DFT results

Task: estimate the r²SCAN result for non-crystalline WTaB (atomic ratio W:Ta:B = 58:5:37) (remark: a learned potential made the glass).
Answer: density of states at the Fermi level 0.41 per eV per atom and bare band specific-heat coefficient γ<sub>b</sub> 1.17 ×10⁻⁴ k_B/K per atom

Q: What does r²SCAN give for Pt<sub>2</sub>InBi<sub>2</sub> (P2<sub>1</sub>/m, no. 11)?
A: The energy above hull (E<sub>hull</sub>) is 69 meV/atom, the cohesive energy is 4.01 eV atom⁻¹, the density of states at the Fermi level is 0.36 per eV per atom, the Sommerfeld parameter γ from the bare DOS at E<sub>F</sub> is 4.25 mJ/(mol K²), the density is 12.22 g cm⁻³ and the spin-orbit-corrected formation energy per atom is -0.283 eV atom⁻¹.

Q: What does r²SCAN give for BaAu4Al (C2/m)?
A: The energy above hull (E<sub>hull</sub>) is 85 meV/atom, the cohesive energy is 3.77 eV atom⁻¹, the density of states at the Fermi level is 0.30 per eV per atom, the Sommerfeld parameter γ from the bare DOS at E<sub>F</sub> is 4.20 mJ/(mol K²), the density is 11.47 g cm⁻³ and the spin-orbit-corrected formation energy per atom is -0.548 eV atom⁻¹.

Q: What does r²SCAN give for Y<sub>4</sub>InSi<sub>3</sub> (Pmm2, no. 25)?
A: The energy above hull (E<sub>hull</sub>) is 44 meV/atom, the cohesive energy is 4.90 eV atom⁻¹, the density of states at the Fermi level is 0.53 per eV per atom, the Sommerfeld parameter γ from the bare DOS at E<sub>F</sub> is 9.92 mJ/(mol K²) and the density is 4.93 g cm⁻³.

Q: What does r2SCAN+U give for K<sub>4</sub>NaCe<sub>3</sub>O<sub>8</sub> (R-3m, no. 166)?
A: The energy above hull (E<sub>hull</sub>) is 23 meV/atom, the density of states at the Fermi level is 0.68 per eV per atom, the Sommerfeld parameter γ from the bare DOS at E<sub>F</sub> is 25.6 mJ/(mol K²) and the density is 4.45 g cm⁻³.

Task: estimate the r²SCAN result for TaCrB<sub>4</sub> (P6/mmm, no. 191).
Answer: energy above hull (E<sub>hull</sub>) 7 meV/atom, cohesive energy 6.59 eV atom⁻¹, density of states at the Fermi level 0.20 per eV per atom, Sommerfeld parameter γ from the bare DOS at E<sub>F</sub> 2.82 mJ/(mol K²), density 8.90 g cm⁻³ and spin-orbit-corrected formation energy per atom -0.555 eV atom⁻¹

Q: What does PBEsol+DMFT give for BaZrPd2Sb2 (P-3m1)?
A: The Sommerfeld coefficient γ is 5.022 mJ/(mol K²).

Q: What does PBEsol+DMFT give for a (100) slab of ScTi<sub>2</sub>PtN (I4/mcm, no. 140) (5.7 Å thick film)?
A: The Sommerfeld coefficient γ is 13.440 mJ/(mol K²).

Q: What does r2SCAN+rVV10 give for Mn<sub>3</sub>IrTe<sub>8</sub> (R-3m, no. 166)?
A: The energy above hull (E<sub>hull</sub>) is 44 meV/atom, the cohesive energy is 3.52 eV atom⁻¹, the density of states at the Fermi level is 0.43 per eV per atom, the Sommerfeld parameter γ from the bare DOS at E<sub>F</sub> is 12.0 mJ/(mol K²), the density is 7.14 g cm⁻³ and the spin-orbit-corrected formation energy per atom is -0.353 eV atom⁻¹.

Q: What does r²SCAN give for Y5Ir3 (P4/ncc)?
A: The isochoric molar heat capacity at 50 K is 93.6 J/(mol K), the isochoric molar heat capacity at 100 K is 157.6 J/(mol K), the isochoric molar heat capacity at 200 K is 187.2 J/(mol K), the isochoric molar heat capacity at 298 K is 193.6 J/(mol K), the isochoric molar heat capacity at 600 K is 198.4 J/(mol K) and the isochoric molar heat capacity at 1000 K is 199.2 J/(mol K).

Task: estimate the r²SCAN result for Ba<sub>3</sub>Mg<sub>4</sub>Ag<sub>4</sub> (Immm, no. 71).
Answer: energy above hull (E<sub>hull</sub>) 18 meV/atom, cohesive energy 2.42 eV atom⁻¹, density of states at the Fermi level 0.55 per eV per atom, Sommerfeld parameter γ from the bare DOS at E<sub>F</sub> 14.4 mJ/(mol K²) and density 4.95 g cm⁻³

Q: What does r2SCAN+rVV10 give for Ba<sub>6</sub>PdS<sub>5</sub> (C2/m, no. 12)?
A: The isochoric molar heat capacity at 50 K is 136 J/(mol K), the isochoric molar heat capacity at 100 K is 229 J/(mol K), the isochoric molar heat capacity at 200 K is 278 J/(mol K), the isochoric molar heat capacity at 298 K is 289 J/(mol K), the isochoric molar heat capacity at 600 K is 296 J/(mol K) and the isochoric molar heat capacity at 1000 K is 299 J/(mol K).

Q: What does r²SCAN give for Ti<sub>6</sub>Mn<sub>5</sub>Pt (Immm, no. 71)?
A: The cohesive energy is 4.47 eV atom⁻¹, the density of states at the Fermi level is 0.58 per eV per atom, the Sommerfeld parameter γ from the bare DOS at E<sub>F</sub> is 16.4 mJ/(mol K²), the density is 7.62 g cm⁻³ and the spin-orbit-corrected formation energy per atom is -0.310 eV atom⁻¹.

Q: What does PET-OMAD-S (machine-learned potential) give for LaPdSb (F-43m, no. 216)?
A: The lowest optical-branch frequency at the BZ center (negative for an imaginary mode) is 108.2 cm⁻¹, the mean linear expansion coefficient α at 300 K is 13.43 10⁻⁶/K, the Grüneisen constant γ at 300 K is 2.085, the C<sub>p</sub> at 300 K is 75.06 J/(mol K) and the S(298.15 K) is 133.71 J/(mol K).

Q: What does PBEsol+DMFT give for Pd<sub>5</sub>Ag<sub>2</sub>As (I4/mmm, no. 139)?
A: The Sommerfeld coefficient γ is 9.648 mJ/(mol K²).

Q: What does r²SCAN give for Bi<sub>2</sub>ReO<sub>6</sub> (Aea2, no. 41)?
A: The energy above hull (E<sub>hull</sub>) is 12 meV/atom, the cohesive energy is 4.78 eV atom⁻¹, the density of states at the Fermi level is 0.29 per eV per atom, the Sommerfeld parameter γ from the bare DOS at E<sub>F</sub> is 6.12 mJ/(mol K²), the density is 9.72 g cm⁻³ and the spin-orbit-corrected formation energy per atom is -1.430 eV atom⁻¹.

Q: What does r2SCAN+U give for FeSO4 (Pnma)?
A: The phonon entropy at 50 K is 6.6 J/(mol K), the phonon entropy at 100 K is 27.6 J/(mol K), the phonon entropy at 200 K is 70.2 J/(mol K), the phonon entropy at 298 K is 105.0 J/(mol K), the phonon entropy at 600 K is 184.8 J/(mol K) and the phonon entropy at 1000 K is 253.8 J/(mol K).
In the lab, FeSO4 (phase not stated) shows a standard entropy of 121 J/(mol K) (298 K).

Q: What does r2SCAN, quasi-harmonic to first order, at constant pressure, with the electrons' part, if any give for Rb2Ba2Mg7Ga4F24 (Fd-3m)?
A: The r2SCAN isobaric heat capacity at 300 K is 885 J/(mol K).

Q: What does r²SCAN give for La<sub>3</sub>ScGa<sub>2</sub> (Ibam, no. 72)?
A: The energy above hull (E<sub>hull</sub>) is 54 meV/atom, the cohesive energy is 4.05 eV atom⁻¹, the density of states at the Fermi level is 0.64 per eV per atom, the Sommerfeld parameter γ from the bare DOS at E<sub>F</sub> is 9.12 mJ/(mol K²) and the density is 5.75 g cm⁻³.

Task: estimate the r2SCAN+rVV10 result for KTl<sub>2</sub>ReCl<sub>8</sub> (P2/m, no. 10).
Answer: energy above hull (E<sub>hull</sub>) 106 meV/atom, cohesive energy 3.22 eV atom⁻¹, density of states at the Fermi level 0.21 per eV per atom, Sommerfeld parameter γ from the bare DOS at E<sub>F</sub> 6.0 mJ/(mol K²), density 4.43 g cm⁻³ and spin-orbit-corrected formation energy per atom -1.178 eV atom⁻¹

Task: estimate the r²SCAN result for SrCuSn<sub>2</sub> (Cmcm, no. 63).
Answer: isochoric molar heat capacity at 50 K 48.8 J/(mol K), isochoric molar heat capacity at 100 K 80.0 J/(mol K), isochoric molar heat capacity at 200 K 94.0 J/(mol K), isochoric molar heat capacity at 298 K 97.2 J/(mol K), isochoric molar heat capacity at 600 K 99.2 J/(mol K) and isochoric molar heat capacity at 1000 K 99.6 J/(mol K)

Task: estimate the PBEsol+DMFT result for Co<sub>3</sub>PdPtNi<sub>3</sub> (Fmmm, no. 69).
Answer: Sommerfeld coefficient γ 230.08 mJ/(mol K²)

Q: What does r²SCAN give for Ta<sub>2</sub>BeP (P2<sub>1</sub>/m, no. 11)?
A: The energy above hull (E<sub>hull</sub>) is 0.0 meV/atom, the cohesive energy is 6.48 eV atom⁻¹, the density of states at the Fermi level is 0.42 per eV per atom, the Sommerfeld parameter γ from the bare DOS at E<sub>F</sub> is 3.96 mJ/(mol K²), the density is 12.48 g cm⁻³ and the spin-orbit-corrected formation energy per atom is -0.708 eV atom⁻¹.

Q: What does r²SCAN give for Na<sub>5</sub>OsO<sub>6</sub> (C2/m, no. 12)?
A: The phonon entropy at 50 K is 16 J/(mol K), the phonon entropy at 100 K is 60 J/(mol K), the phonon entropy at 200 K is 163 J/(mol K), the phonon entropy at 298 K is 251 J/(mol K), the phonon entropy at 600 K is 437 J/(mol K) and the phonon entropy at 1000 K is 583 J/(mol K).

Task: estimate the r²SCAN result for ScPdAs (Pnma, no. 62).
Answer: energy above hull (E<sub>hull</sub>) 0.0 meV/atom, cohesive energy 4.88 eV atom⁻¹, density of states at the Fermi level 0.03 per eV per atom, Sommerfeld parameter γ from the bare DOS at E<sub>F</sub> 0.21 mJ/(mol K²) and density 7.33 g cm⁻³

Q: What does r²SCAN give for Ba<sub>7</sub>Mg (Fm-3m, no. 225)?
A: The energy above hull (E<sub>hull</sub>) is 75 meV/atom, the cohesive energy is 1.94 eV atom⁻¹, the density of states at the Fermi level is 1.20 per eV per atom, the Sommerfeld parameter γ from the bare DOS at E<sub>F</sub> is 22.56 mJ/(mol K²) and the density is 3.44 g cm⁻³.

Q: What does r²SCAN give for CoPdSn<sub>4</sub> (R-3m, no. 166)?
A: The energy above hull (E<sub>hull</sub>) is 25 meV/atom, the cohesive energy is 3.79 eV atom⁻¹, the density of states at the Fermi level is 0.33 per eV per atom, the Sommerfeld parameter γ from the bare DOS at E<sub>F</sub> is 4.74 mJ/(mol K²), the density is 8.47 g cm⁻³ and the spin-orbit-corrected formation energy per atom is -0.141 eV atom⁻¹.

Task: estimate the r2SCAN+U result for Ac<sub>4</sub>Cu<sub>3</sub>MnO<sub>12</sub> (Im-3m, no. 229).
Answer: energy above hull (E<sub>hull</sub>) 5 meV/atom, density of states at the Fermi level 0.08 per eV per atom, Sommerfeld parameter γ from the bare DOS at E<sub>F</sub> 4.0 mJ/(mol K²), density 9.25 g cm⁻³ and spin-orbit-corrected formation energy per atom -2.537 eV atom⁻¹

Task: estimate the r²SCAN result for SrCo<sub>2</sub>In<sub>9</sub> (P6/mmm, no. 191).
Answer: energy above hull (E<sub>hull</sub>) 20 meV/atom, cohesive energy 2.89 eV atom⁻¹, density of states at the Fermi level 0.21 per eV per atom, Sommerfeld parameter γ from the bare DOS at E<sub>F</sub> 6.0 mJ/(mol K²) and density 7.41 g cm⁻³

Q: What does PET-OMAD-S (machine-learned potential) give for Sr (Fm-3m)?
A: The mean linear expansion coefficient α at 300 K is 23.69 10⁻⁶/K, the Grüneisen constant γ at 300 K is 1.049, the C<sub>p</sub> at 300 K is 25.25 J/(mol K) and the S(298.15 K) is 53.64 J/(mol K).
Experimentally, it has a linear thermal expansion coefficient of 23 10⁻⁶/K (fcc, 293 K), a Grüneisen parameter of 1.1 (298 K, approximate), a heat capacity of 26.4 J/(mol K) (298 K) and a standard entropy of 54.39 J/(mol K) (298 K).

Task: estimate the r²SCAN result for Ca3La2Ru2 (C2/m).
Answer: energy above hull (E<sub>hull</sub>) 49 meV/atom, cohesive energy 3.94 eV atom⁻¹, density of states at the Fermi level 0.65 per eV per atom, Sommerfeld parameter γ from the bare DOS at E<sub>F</sub> 10.71 mJ/(mol K²) and density 4.73 g cm⁻³

Task: estimate the r²SCAN result for SrMg<sub>2</sub>Ga<sub>2</sub> (I4/mmm, no. 139).
Answer: energy above hull (E<sub>hull</sub>) 0.0 meV/atom, cohesive energy 2.57 eV atom⁻¹, density of states at the Fermi level 0.42 per eV per atom, Sommerfeld parameter γ from the bare DOS at E<sub>F</sub> 4.95 mJ/(mol K²) and density 3.81 g cm⁻³